DFT results

PET-OMat-S (machine-learned potential) run on CuAu-ordered AsGa₂P finished: volume of the conventional unit cell = 89.15 Å³, number of formula units Z = 1
r²SCAN run on rhombohedral FOTm finished: unit cell volume (hexagonal axes, Z = 6) = 222.5 Å³, volume per atom = 12.36 Å³
DFT-LDA run on ordered GeS₀.₅Se₀.₅ (space group R3m) finished: volume of the conventional unit cell (hexagonal axes, 12 atoms) = 257.5 Å³
GGA-PBEsol run on WSi (space group P213) finished: unit cell volume (8 atoms) = 113.9 Å³, volume per atom = 14.23 Å³
r²SCAN run on C₂HfSb₂Sc₃ (space group P3m1) finished: unit cell volume = 142.4 Å³, number of formula units Z = 1, volume per atom = 17.81 Å³
r²SCAN run on AlMg₂Sc (space group Pmmm) finished: volume of the conventional unit cell (Z = 1) = 82.04 Å³
HSE run on CuAu-type InMg finished: volume of the unit cell (Z = 1) = 46.07 Å³
PET-OMAD-S (machine-learned potential) run on ordered SnHf₀.₅Zr₀.₅S₃ (space group Pmc2₁) finished: volume of the conventional unit cell (20 atoms) = 459.7 Å³
SevenNet-l3i5 (machine-learned potential) run on Hf₂N₄NbV (space group Cm) finished: unit cell volume = 173.4 Å³, number of formula units Z = 2
PET-OMat-S (machine-learned potential) run on BGaNP (space group Pmn2₁) finished: volume of the unit cell = 95.24 Å³, number of atoms in the cell = 8
r²SCAN run on Ag₈BaPd₄ (space group I4/mmm) finished: volume of the conventional unit cell (26 atoms) = 486.7 Å³
r²SCAN run on C₃NbTa₂ (space group I4/mmm) finished: unit-cell volume (Z = 2) = 133.9 Å³, volume per atom = 11.16 Å³